According to r2SCAN+rVV10, Br6Cs3Sb [P42/m, tetragonal] has a calculated band gap of 3.11 eV. According to r2SCAN+U, CoF2 [Pnma, orthorhombic] has a mean Bader charge (Co) of 1.55 e and a mean Bader charge (F) of -0.78 e. According to r2SCANh, a neutral O vacancy in La2MgTiO6 [P21/c] (O-rich) has a defect formation energy of 6.58 eV. At the r2SCAN level, Ca2Pd3Sb [R-3m, rhombohedral] shows a quadrupole coupling size (Pd) of 115 MHz, a highest NQR line (Pd) of 34.6 MHz, a field gradient Vzz (Sb) of 8.09 ×10²¹ V/m², a field gradient's asymmetry (Sb) of 0.00, a quadrupole coupling size (Sb) of 106 MHz and a highest NQR line (Sb) of 31.9 MHz.